First-principles data

When the Li-Ba-Sn compound Li2BaSn (Pmmn, No. 59) is calculated with r2SCAN, the shear modulus is 16 GPa and the Young's modulus (Y) is 39 GPa.
We ran r2SCAN+U on the vanadium oxide V12O29 (P-1, No. 2) and found that its shear modulus is 42.4 GPa, its Young's modulus (Y) is 108 GPa, its Poisson's coefficient ν is 0.27, its ρ is 3.57 g/cm3, its bulk modulus B is 66.7 GPa and its AU is 1.2.
When CrOSe (C2/m, No. 12) is calculated with r2SCAN, the shear modulus is 46.9 GPa, the Young's modulus (Y) is 123 GPa, the Poisson's coefficient ν is 0.31, the ρ is 5.23 g/cm3, the bulk modulus B is 106 GPa and the AU is 1.8.
We ran r2SCAN on the titanium iron germanide TiFeGe (P-62m, No. 189) and found that its shear modulus is 79 GPa and its Young's modulus (Y) is 200 GPa.
We ran r2SCAN on the tantalum iron carbide TaFe5C (P4/mmm, No. 123) and found that its shear modulus is 99 GPa and its Young's modulus (Y) is 254 GPa.
We ran r2SCAN on the Ag-Au compound Ag2Au7 (P-62m, No. 189) and found that its shear modulus is 17.2 GPa, its Young's modulus (Y) is 49.7 GPa, its Poisson's coefficient ν is 0.44, its ρ is 16.7 g/cm3, its bulk modulus B is 138 GPa and its AU is 2.9.
When the Ga-Al-Bi compound Ga4Al2Bi (C2/m, No. 12) is calculated with r2SCAN, the shear modulus is 12.0 GPa, the Young's modulus (Y) is 33.5 GPa, the Poisson's coefficient ν is 0.39, the ρ is 6.48 g/cm3, the bulk modulus B is 45.8 GPa and the AU is 2.1.
We ran r2SCAN+rVV10 on the mercury cadmium selenide Hg2CdSe3 (Cc, No. 9) and found that its shear modulus is 13.1 GPa, its Young's modulus (Y) is 36.3 GPa, its Poisson's coefficient ν is 0.39, its ρ is 7.21 g/cm3, its bulk modulus B is 53.5 GPa and its AU is 1.5.
When the Ba-Ca-Bi compound Ba2CaBi2 (Cmc2_1, No. 36) is calculated with r2SCAN+rVV10, the shear modulus is 13.4 GPa, the Young's modulus (Y) is 34.3 GPa, the Poisson's coefficient ν is 0.28, the ρ is 5.61 g/cm3, the bulk modulus B is 24.4 GPa and the AU is 1.2.
When Ta3HfGe4As3Se (P4mm, No. 99) is calculated with r2SCAN, the shear modulus is 96 GPa and the Young's modulus (Y) is 235 GPa.
We ran r2SCAN on the Rb-Au-Tl compound Rb2Au3Tl (Pmma, No. 51) and found that its shear modulus is 15.2 GPa, its Young's modulus (Y) is 39.3 GPa, its Poisson's coefficient ν is 0.29, its ρ is 9.00 g/cm3, its bulk modulus B is 31.7 GPa and its AU is 0.67.
We ran r2SCAN on the Ni-Ag-In compound NiAgIn4 (P4/mmm, No. 123) and found that its shear modulus is 30.9 GPa, its Young's modulus (Y) is 81.4 GPa, its Poisson's coefficient ν is 0.31, its ρ is 8.01 g/cm3, its bulk modulus B is 73.1 GPa and its AU is 0.08.
When Ti2ScB2N2 (P-3m1, No. 164) is calculated with r2SCAN, the shear modulus is 219 GPa and the Young's modulus (Y) is 511 GPa.
When YLaPS (R3m, No. 160) is calculated with r2SCAN, the shear modulus is 52.5 GPa, the Young's modulus (Y) is 131 GPa, the Poisson's coefficient ν is 0.24, the ρ is 4.96 g/cm3, the bulk modulus B is 85.4 GPa and the AU is 0.86.
We ran r2SCAN on AgAlSe2 (P3m1) and found that its shear modulus is 24.9 GPa, its Young's modulus (Y) is 66.7 GPa, its Poisson's coefficient ν is 0.34, its ρ is 5.68 g/cm3, its bulk modulus B is 69.0 GPa and its AU is 1.4. Measurements on AgAlSe2 (chalcopyrite, I-42d) find a density of 5.07 g/cm³ (X-ray).
When the Th-Tc-Al compound ThTc2Al10 (Cmcm, No. 63) is calculated with r2SCAN, the shear modulus is 76 GPa and the Young's modulus (Y) is 189 GPa.
We ran r2SCAN+rVV10 on Sr4PtAsO (I4mm) and found that its shear modulus is 27.9 GPa, its Young's modulus (Y) is 71.3 GPa, its Poisson's coefficient ν is 0.28, its ρ is 5.69 g/cm3, its bulk modulus B is 52.9 GPa and its AU is 0.20.
When the tantalum indium gallium carbide Ta4InGaC2 (P-6m2, No. 187) is calculated with r2SCAN, the shear modulus is 115 GPa, the Young's modulus (Y) is 290 GPa, the Poisson's coefficient ν is 0.26, the ρ is 13 g/cm3, the bulk modulus B is 199 GPa and the AU is 0.18.
When cubic AlPrO3 is calculated with r2SCAN, the shear modulus is 152 GPa, the Young's modulus (Y) is 370 GPa, the Poisson's coefficient ν is 0.22, the ρ is 6.72 g/cm3, the bulk modulus B is 217 GPa and the AU is 0.17.
We ran r2SCAN on the lanthanum arsenide LaAs5 (P2_1/m, No. 11) and found that its shear modulus is 28.2 GPa, its Young's modulus (Y) is 71.5 GPa, its Poisson's coefficient ν is 0.27, its ρ is 5.83 g/cm3, its bulk modulus B is 48.3 GPa and its AU is 1.0.
When the Cs-Ca-Cd-Bi compound Cs2CaCdBi2 (P-4m2, No. 115) is calculated with r2SCAN+rVV10, the shear modulus is 9.1 GPa, the Young's modulus (Y) is 23.5 GPa, the Poisson's coefficient ν is 0.30, the ρ is 5.74 g/cm3, the bulk modulus B is 19.5 GPa and the AU is 1.8.
When the gallium rhenium oxide GaReO5 (I-4, No. 82) is calculated with r2SCAN, the shear modulus is 28 GPa and the Young's modulus (Y) is 63 GPa.
We ran r2SCAN on the Y-Ir-Al compound Y2Ir2Al (Immm, No. 71) and found that its shear modulus is 44.2 GPa, its Young's modulus (Y) is 119 GPa, its Poisson's coefficient ν is 0.35, its ρ is 9.70 g/cm3, its bulk modulus B is 130 GPa and its AU is 1.2.
When the Ca-Al compound Ca5Al4 (C2/m, No. 12) is calculated with r2SCAN, the shear modulus is 20.1 GPa, the Young's modulus (Y) is 50.3 GPa, the Poisson's coefficient ν is 0.25, the ρ is 1.93 g/cm3, the bulk modulus B is 32.6 GPa and the AU is 0.98.
We ran r2SCAN on ZrCoSi (Pnma) and found that its shear modulus is 95.9 GPa, its Young's modulus (Y) is 241 GPa, its Poisson's coefficient ν is 0.26, its ρ is 6.68 g/cm3, its bulk modulus B is 164 GPa and its AU is 0.52.
We ran r2SCAN+rVV10 on ordered Cd0.8Zn0.2Te (R3m, No. 160) and found that its shear modulus is 14.8 GPa, its Young's modulus (Y) is 40.0 GPa, its Poisson's coefficient ν is 0.35, its ρ is 5.74 g/cm3, its bulk modulus B is 43.6 GPa and its AU is 0.93.
When Ir2InP (Pmmn) is calculated with r2SCAN, the shear modulus is 77 GPa and the Young's modulus (Y) is 204 GPa.